| compound | symmetry | functional | largest longitudinal piezoelectric strain coefficient [pC/N] | largest longitudinal piezoelectric stress coefficient [C/m²] | largest transverse coefficient e31,f of a clamped film [C/m²] | hydrostatic piezoelectric coefficient [pC/N] | least principal strain coefficient in a field along the polar axis [pC/N] | largest piezoelectric shear coefficient [pC/N] |
|---|---|---|---|---|---|---|---|---|
| Li2Ni3AlO6 | C2 | r2SCAN+U | 1.4 | 0.38 | 0.39 | 0.4 | -0.98 | 3.0 |